{"compound": "MnFe2GaN", "space_group": "#12", "method": "DFT (r2SCAN)", "bulk resistivity times mean free path along the axis where the product is largest [×10⁻¹⁶ Ω m²]": 27.6}
{"compound": "Ag4In2Al", "space_group": "#8", "method": "DFT (r2SCAN)", "PDOS(EF) of silver 4d orbitals per eV per atom of Ag": 0.049, "PDOS(EF) of indium 5s orbitals per eV per atom of In": 0.14, "PDOS(EF) of indium 5p orbitals per eV per atom of In": 0.33, "PDOS(EF) of aluminum 3p orbitals per eV per atom of Al": 0.30}
{"compound": "LaFeCuAl5", "space_group": "#44", "method": "DFT (r2SCAN)", "remark": "metallic, and in good metals electrons carry most of the heat", "Pugh's ratio B/G": 1.40, "longitudinal sound velocity [km/s]": 6.19, "transverse acoustic velocity [km/s]": 3.74, "average sound speed v_avg [km/s]": 4.13, "Debye temperature (ΘD) [K]": 474, "minimum lattice thermal conductivity [W m-1 K-1]": 1.1}
{"compound": "Zr2CoNi3Si4", "space_group": "#115", "method": "DFT (r2SCAN)", "bare plasma frequency ωpl [eV]": 3.08, "rms Fermi velocity ⟨v_F²⟩^(1/2) [×10⁵ m/s]": 4.14, "resistivity–mean free path product (ρλ) [×10⁻¹⁶ Ω m²]": 23.3, "ħω_p,min [eV]": 2.76, "ωp,max [eV]": 3.23, "ρ0λ along the best axis [×10⁻¹⁶ Ω m²]": 21.8}